| compound | space group | system | experiment | method | remark | result |
|---|---|---|---|---|---|---|
| CsCoTi$_2$O$_6$ | No. 71 | - | - | r2SCAN+rVV10 | - | cell volume per atom 14 Å³/atom |
| LiGaAl | No. 194 | - | - | PBEsol | - | cell volume per atom 17 Å³/atom |
| Th$_3$HfO$_8$ | No. 65 | - | - | r2SCAN | - | calculated bandgap 4.3 eV |
| B2 FeRh | - | - | - | r2SCAN | - | bulk modulus B$_0$ 216 GPa |
| RbCrI$_3$ | No. 15 | - | - | r2SCAN+rVV10, averaged at 300 K | - | average effective mass of holes 4.05 m₀ |
| LaLuO$_3$ | No. 156 | 4 GPa | LaLuO3 (perovskite, Pnma) at ambient pressure: static permittivity 22 (single crystal) | PBE | - | static dielectric constant 21 |
| W2O3Br4 | C2/m | - | - | r2SCAN | the magnetic order is undecided | maximum on-site magnetic moment 0.31 μ_B; magnetic polarization J 0.09 T; magnitude of the spin polarisation P at the Fermi energy 62 %; lowest energy among non-FM spin configurations, referenced to FM 3 meV per magnetic atom |
| KCr$_2$F$_6$ | No. 123 | - | - | r2SCAN | - | magnetic moment 0.8 μ_B/atom |
| ThI2Br2 | I-4 | - | - | HSE06 | - | calculated direct gap E$_g$^dir 3.57 eV |
| fcc Ca | No. 225 | under +4.5% shear between [001] and [110] | - | vdW-DF | - | DOS within ~0.2 eV of E$_F$ 1.170 states/eV per atom; ħω_p (directional average) 4.280 eV; product of resistivity and electron mean free path, averaged over directions 13.39 10⁻¹⁶ Ω m²; energy difference ΔE with respect to the unstrained lattice 4.670 meV per atom; shear stress 0.827 GPa |
| zinc-blende GaP | - | - | Poisson's ratio 0.307 (zincblende), Knoop hardness 964 kgf/mm² (zincblende), longitudinal speed of sound 6.3 km/s, transverse speed of sound 3.75 km/s, Debye temperature 456 K (zincblende) | PBEsol | - | Poisson's ratio (Voigt–Reuss–Hill average) 0.242; Vickers hardness H$_V$ from an empirical formula 7.955 GPa; isotropic aggregate V$_P$ 6.103 km s⁻¹; polycrystalline shear wave velocity 3.561 km s⁻¹; Debye temperature Θ$_D$ from the average sound velocity 432.3 K |
| PtSeTe | - | two-dimensional structure | - | HSE06 | - | calculated bandgap 1.5 eV |